Simulation summary

monoclinic ordered Ga₀.₂₅Al₀.₇₅As₀.₅P₀.₂₅Sb₀.₂₅ (Pm) by LDA -> energy of formation -0.4 eV per atom
monoclinic BiAuO₂ (P2₁/m) by r2SCAN shifted to the HSE06 gap -> refractive index at 589 nm (at 11° from a) 2.57, refractive index at 589 nm (along b) 2.85, refractive index at 589 nm (at 15° from c) 2.92
YAP (YAlO₃) by r2SCAN0 -> computed least direct gap 8.60 eV
tetragonal WPd₁₂Ga₃ (P4/mmm) by r²SCAN -> electrons per atom (filled shells, Ga 4p) 2.0, band centre from the Fermi level (filled shells, Ga 4p) -3.79 eV